Simulation summary

1. ordered Ba₀.₅Ca₀.₅TiO₃ (space group P4/mmm): hybrid DFT (HSE06) volume of the conventional unit cell (10 atoms) 119.6 Å³
2. Ti₅Sn₂O₁₂ (space group P2₁/m): r²SCAN+U+rVV10 volume of the conventional unit cell 757.0 Å³, number of atoms in the cell 38
3. ordered Mo₀.₅W₁.₅Sb₃ (space group Cm): DFT (r2SCAN) volume of the conventional unit cell (20 atoms) 428.1 Å³
4. chalcopyrite copper gallium ditelluride (space group I4̄2d): DFT (LDA) volume of the conventional unit cell (Z = 4) 414.6 Å³
5. NiFe (space group Pm-3m): PET-OMat-S (machine-learned potential) volume of the conventional unit cell (2 atoms) 22.89 Å³, volume per atom 11.45 Å³
6. ZrAgZnC2 (space group I-4m2): DFT (LDA) volume of the conventional unit cell (Z = 2) 180.3 Å³
7. Y₄GePTe₂ (space group Cmmm): PET-MAD-S 1.6 (machine-learned potential) volume of the conventional unit cell (16 atoms) 428.5 Å³
8. titanium oxydifluoride (space group P4/mbm): r²SCAN+rVV10 volume of the conventional unit cell (Z = 2) 106.1 Å³
9. Cd₄S₃Se (space group P4̄3m): DFT (r2SCAN) volume of the conventional unit cell 209.0 Å³, number of formula units Z 1
10. Cu₃BN (space group P3̄m1): DFT (r2SCAN) volume of the conventional unit cell (Z = 4) 217.0 Å³
11. Mn2Ga2S5 (space group P-3m1): DFT (PBE) volume of the conventional unit cell 192.3 Å³, number of formula units Z 1, volume per atom 21.37 Å³
12. Ta₃NbNi₂ (space group Fmm2): DFT (r2SCAN) volume of the conventional unit cell 371.6 Å³, number of formula units Z 4, volume per atom 15.49 Å³